DFT results

compound & symmetry & case & functional & remark & E_vac − E_VBM [eV] \\
\hline
holmium stannate pyrochlore(110) surface & - & terminated by a half layer of O, with a half layer of HoSn, a half layer of O and HoSnO₃ beneath, from the bulk band edges & HSE06 & 4f levels left out & 7.15 \\
BaCoO₂(10-10) surface & P3₁21 & terminated by a half layer of CoO, with CoO beneath, from the bulk band edges & r²SCAN+U & - & 4.17 \\
β-cobalt tetraborate(001) surface & - & terminated by a half layer of O, with a half layer of B, a half layer of O and CoB₂O₃ beneath, from the bulk band edges & r²SCAN+U & - & 6.92 \\
lanthanum niobate(010) surface & P2₁/c & - & r²SCAN+rVV10 & - & 6.75 \\